First-principles data

CaInTaO5 in C2/c, No. 15 by r²SCAN → 2p orbital population per O atom (occupied states) 5.0, O 2p-band center vs. VBM (occupied states) -2.07 eV
Fe4RhIr3 in Pmmm, No. 47 by r²SCAN → 3d orbital population per Fe atom (occupied states) 6.4, normalized first moment of the occupied Fe 3d projected density of states about EF -4.19 eV, 4d orbital population per Rh atom (occupied states) 8.4, normalized first moment of the occupied Rh 4d projected density of states about EF -3.30 eV, 5d orbital population per Ir atom (occupied states) 8.1, normalized first moment of the occupied Ir 5d projected density of states about EF -3.76 eV
Y5Te5Se2 in C2/m, No. 12 by r2SCAN+rVV10 → 4d orbital population per Y atom (occupied states) 1.9, 5s orbital population per Te atom (occupied states) 1.7, normalized first moment of the occupied Te 5s projected density of states about EF -12.28 eV, 5p orbital population per Te atom (occupied states) 4.6, normalized first moment of the occupied Te 5p projected density of states about EF -3.86 eV, 4p orbital population per Se atom (occupied states) 4.7
AlSiS in R-3m by r2SCAN+rVV10 → 3p orbital population per Al atom (occupied states) 1.6, 3p orbital population per Si atom (occupied states) 2.9, Si 3p-band center vs. VBM (occupied states) -3.22 eV, 3p orbital population per S atom (occupied states) 4.7, S 3p-band center vs. VBM (occupied states) -4.54 eV
Cs2Co2Mo3O12 in P2_12_12_1, No. 19 by r2SCAN+U → 5p orbital population per Cs atom (occupied states) 6.0, Cs 5p-band center vs. VBM (occupied states) -7.11 eV, 3d orbital population per Co atom (occupied states) 7.1, Co 3d-band center vs. VBM (occupied states) -2.28 eV, 4d orbital population per Mo atom (occupied states) 3.4, Mo 4d-band center vs. VBM (occupied states) -4.45 eV
Nb5Ru6Pd in Immm, No. 71 by r²SCAN → 4d orbital population per Nb atom (occupied states) 4.0, normalized first moment of the occupied Nb 4d projected density of states about EF -3.41 eV, 4d orbital population per Ru atom (occupied states) 7.3, normalized first moment of the occupied Ru 4d projected density of states about EF -3.11 eV, 4d orbital population per Pd atom (occupied states) 9.2, normalized first moment of the occupied Pd 4d projected density of states about EF -3.57 eV
LaIn3S6 in P2_1/m, No. 11 by r²SCAN → 3p orbital population per S atom (occupied states) 4.7, S 3p-band center vs. VBM (occupied states) -2.20 eV
LaRhCuSn2 in P4/nmm by r²SCAN → 5d orbital population per La atom (occupied states) 2.1, normalized first moment of the occupied La 5d projected density of states about EF -2.40 eV, 4f orbital population per La atom (occupied states) 0.2, normalized first moment of the occupied La 4f projected density of states about EF -1.76 eV, 4d orbital population per Rh atom (occupied states) 8.4, normalized first moment of the occupied Rh 4d projected density of states about EF -2.54 eV
Yb3InC in Pm-3m, No. 221 by r²SCAN → 5d orbital population per Yb atom (occupied states) 1.7, 4f orbital population per Yb atom (occupied states) 13.5, normalized first moment of the occupied Yb 4f projected density of states about EF -0.68 eV, 5s orbital population per In atom (occupied states) 1.0, normalized first moment of the occupied In 5s projected density of states about EF -5.29 eV, 5p orbital population per In atom (occupied states) 2.2
Ti8Nb2Ir in C2/m, No. 12 by r²SCAN → 3d orbital population per Ti atom (occupied states) 2.9, normalized first moment of the occupied Ti 3d projected density of states about EF -1.39 eV, 4d orbital population per Nb atom (occupied states) 4.5, normalized first moment of the occupied Nb 4d projected density of states about EF -1.65 eV, 5d orbital population per Ir atom (occupied states) 7.9, normalized first moment of the occupied Ir 5d projected density of states about EF -3.63 eV
LaHfSe3 in C2/m, No. 12 by r2SCAN+rVV10 → 5d orbital population per La atom (occupied states) 1.9, 4f orbital population per La atom (occupied states) 0.2, normalized first moment of the occupied La 4f projected density of states about EF -2.87 eV, 5d orbital population per Hf atom (occupied states) 2.8, 4p orbital population per Se atom (occupied states) 4.5, normalized first moment of the occupied Se 4p projected density of states about EF -3.87 eV
C7H9N3S in P21/c by r2SCAN+rVV10 → 2p orbital population per C atom (occupied states) 2.7, C 2p-band center vs. VBM (occupied states) -5.06 eV, 1s orbital population per H atom (occupied states) 0.6, H 1s-band center vs. VBM (occupied states) -6.52 eV, 2p orbital population per N atom (occupied states) 3.7, N 2p-band center vs. VBM (occupied states) -5.55 eV